Computed values

We ran derived from HSE06, and from the Bethe-Salpeter equation (on r2SCAN's bands, from G0W0's gap), with any spin-orbit correction on Br2 H1 Nd1 in P63/mmc, hexagonal and found that its first bright exciton energy with spin-orbit correction is 5.08 eV.